According to r2SCAN, monoclinic Mg<sub>2</sub>Cr<sub>5</sub>C<sub>3</sub> (magnesium chromium carbide) in Pm has a volume of the unit cell of 245.2 Å³ and a number of formula units Z of 2. At the r2SCAN+rVV10 level, rhombohedral CaGa<sub>2</sub>Br<sub>6</sub> (calcium gallium bromide) in R3 shows a volume of the unit cell (hexagonal axes, 27 atoms) of 862.4 Å³ and a volume per atom of 31.94 Å³. At the HSE06 level, orthorhombic PtMo<sub>2</sub>O<sub>8</sub> (platinum molybdenum oxide) in Pnnm shows a volume of the unit cell of 363.2 Å³ and a number of atoms in the cell of 22. At the r2SCAN level, CsRbBa2F6 in Cmcm shows a volume of the unit cell of 852.8 Å³ and a number of formula units Z of 4. According to r2SCAN, monoclinic In<sub>2</sub>Ge (indium germanide) in P2<sub>1</sub>/m has a volume of the unit cell of 2005 Å³, a number of atoms in the cell of 78 and a volume per atom of 25.71 Å³. According to PBE+U, NdVO4 in I41/amd has a volume of the unit cell (Z = 4) of 356.9 Å³. At the PET-OMAD-S (machine-learned potential) level, hexagonal C2 Si1 Ta1 in P6<sub>3</sub>mc shows a volume of the unit cell of 97.76 Å³ and a number of formula units Z of 2. According to PET-OMat-S (machine-learned potential), trigonal Mg1 S1 Se1 Zn1 in P3m1 has a volume of the unit cell of 93.71 Å³ and a number of formula units Z of 1.